Calculated properties

| Compound | Space group | Case | experiment | Method | Remark | Result |
|---|---|---|---|---|---|---|
| HfGe<sub>2</sub>O<sub>6</sub> | C2/c | O-site vacancy, at (0.13, 0.49, 0.95), Wyckoff 8f, defect E<sub>form</sub> minimized over allowed chemical potentials | - | r2SCAN with HSE06 band edges | - | formation energy (charge +2, Fermi level at VBM) -5.28 eV; formation energy (charge 0, Fermi level at VBM) 0.47 eV; formation energy (charge -1, Fermi level at VBM) 5.39 eV; formation energy (charge -2, Fermi level at VBM) 10.40 eV |
| ZrSi<sub>2</sub> (001) on a SnS (100) substrate | - | - | - | r2SCAN+rVV10 | - | shortest nearest-neighbour distance across the interface 2.67 Å; interface dipole Δ 0.199 eV |
| chalcopyrite BeGeN<sub>2</sub> | - | Be-site vacancy, in equilibrium with the host's decomposition products | - | r2SCAN with HSE06 band edges | - | formation energy (charge +4, Fermi level at VBM) 4.48 eV; formation energy (charge +3, Fermi level at VBM) 4.29 eV; formation energy (charge +2, Fermi level at VBM) 4.44 eV; formation energy (charge +1, Fermi level at VBM) 4.88 eV; formation energy (charge 0, Fermi level at VBM) 5.89 eV; formation energy (charge -1, Fermi level at VBM) 7.21 eV |
| scandium oxide chloride (ScOCl) | Pmmn | O-site vacancy | - | r2SCAN+rVV10 with HSE06 band edges | - | (2+/+) charge transition level above the VBM 2.75 eV; (2+/+) charge transition level below the CBM 3.25 eV; (+/0) charge transition level above the VBM 3.73 eV; (+/0) charge transition level below the CBM 2.27 eV; (0/-) charge transition level above the VBM 5.36 eV; (0/-) charge transition level below the CBM 0.64 eV |
| Mg2Pt5B | I4mm | - | - | r²SCAN | - | mean atoms-in-molecules (AIM) charge on Mg 1.65 e; mean atoms-in-molecules (AIM) charge on Pt -0.78 e; mean atoms-in-molecules (AIM) charge on B 0.58 e |
| LiCa2HgF8 | P-1 | - | - | r²SCAN | - | hole effective mass m<sub>h</sub>* at 9° from the b* axis 4.8 m_0; m* of holes at 16° from the c-axis 7.0 m_0; effective hole mass along a direction 15° from the a axis 15 m_0 |
| HfCo<sub>2</sub>Pd | P4/mmm | - | - | r²SCAN | - | μ_0M_s 0.38 T; Fermi-level spin polarization -89 % |
| Ag<sub>3</sub>SbSe<sub>2</sub>S<sub>2</sub> | C2 | - | - | r2SCAN + spin-orbit coupling | The undoped crystal's own electrons and holes change the coefficient by 10 μV/K or more up to 10¹⁸ per cm³ at 600 K and up to 10¹⁹ at 900 K, and the second set's often at heavier doping and lower temperature too. Those values, of which some even have their sign reversed, hang on the gap, and on giving electrons and holes the same relaxation time. r2SCAN usually makes a gap too narrow. HSE06 gives these bands a gap of 1.07 eV | undoped electrical conductivity over relaxation time along the best-conducting direction at 300 K 3.8e-05 ×10¹⁸ per Ω m s; undoped electrical conductivity over relaxation time along the best-conducting direction at 600 K 0.023 ×10¹⁸ per Ω m s; undoped electrical conductivity over relaxation time along the best-conducting direction at 900 K 0.26 ×10¹⁸ per Ω m s; undoped electrical conductivity over relaxation time along the second principal axis at 300 K 1.9e-05 ×10¹⁸ per Ω m s; undoped electrical conductivity over relaxation time along the second principal axis at 600 K 0.014 ×10¹⁸ per Ω m s; undoped electrical conductivity over relaxation time along the second principal axis at 900 K 0.18 ×10¹⁸ per Ω m s |
| BaSrGeAs<sub>2</sub> | P2<sub>1</sub> | - | - | mBJ | - | strong-absorption onset (α = 10 μm⁻¹) 1.435 eV; R(589 nm) 35.91 %; real refractive index (589 nm) 3.622; imaginary refractive index (589 nm) 1.114; real refractive index (193 nm) 1.363; imaginary refractive index (193 nm) 2.009 |
| MgCl<sub>2</sub>·2H<sub>2</sub>O | C2/m | - | - | r2SCAN+rVV10 | - | Cl-site V<sub>zz</sub> 3.04 ×10²¹ V/m²; asymmetry parameter η of the Cl EFG tensor 0.89; size of the Cl NMR quadrupolar coupling C<sub>Q</sub> 6.00 MHz; maximum chlorine nuclear quadrupole resonance (NQR) frequency 3.37 MHz |
| europium(II) tungstate (EuWO<sub>4</sub>) | I4<sub>1</sub>/a | - | a = 5.411, c = 11.936 Å (scheelite type) | PBE0 | - | unit-cell parameter a 5.443 Å; cell length c 11.970 Å |
| NbMnRuIr | F-43m | neutral Ir-on-Mn antisite, supercell size: 32 atoms, reference: pure elements | - | r²SCAN | - | defect formation energy 2.0 eV |